Simulation summary

Calculations on KB3H8 (space group Cmcm) with DFT-r2SCAN yield an E(VB) − E(VB−1) of 0.17 eV.